Computed values

hcp Ag [P63/mmc] was studied in PBE, where its unit cell volume equals 36.28 Å³ and its number of atoms in the cell equals 2.
Within r²SCAN-L, SrGeH6 [Fm-3m] is found to have a unit cell volume of 515.8 Å³ and a number of atoms in the cell of 32.